Computed values

Crystal & Space group & Functional & V/N [A^3/atom] \\
\hline
AgZnAlSe$_{3}$ & Cm & MACE-MPA-0 (machine-learned potential) & 24.9 \\
LaScIn$_{2}$O$_{6}$ & R$\bar{3}$ & HSE & 15.0 \\